Computed values

Q: What does HSE06 give for Si on N's site in w-BN (P63mc)?
A: The acceptor ionization energy (0/-) is 2.78 eV and the (0/-) defect level below the bottom of the conduction band is 3.75 eV.

Q: What does HSE06 give for a phosphorus atom occupying a silicon site in a-Si40N40O20 (mean across sites) (remark: this method failed its lab check in oxides; a learned potential made the glass)?
A: The (+/0) defect level above the top of the valence band is 3.29 eV, the donor ionization energy (+/0) is 1.39 eV, the acceptor ionization energy (0/-) is 2.75 eV, the (0/-) defect level below the bottom of the conduction band is 1.94 eV, the (+/-) defect level above the top of the valence band is 3.02 eV and the (+/-) defect level below the bottom of the conduction band is 1.66 eV.

Q: What does r2SCAN give for Na4PbGe2S6 (C2)?
A: The phonon free energy at 50 K is 32 meV/atom, the phonon free energy at 100 K is 28 meV/atom, the phonon free energy at 298 K is -22 meV/atom, the phonon free energy at 600 K is -157 meV/atom and the phonon free energy at 1000 K is -395 meV/atom.

Task: estimate the r2SCAN result for ScMnSe3 (No. 12).
Answer: electric field gradient (EFG) Vzz at manganese nuclei -1.21 ×10²¹ V/m², EFG asymmetry parameter η at the Mn site 0.73, unsigned quadrupole coupling constant (QCC) of Mn 9.66 MHz, highest ν_NQR(Mn) 2.67 MHz, electric field gradient (EFG) Vzz at scandium nuclei -0.62 ×10²¹ V/m² and EFG asymmetry parameter η at the Sc site 0.24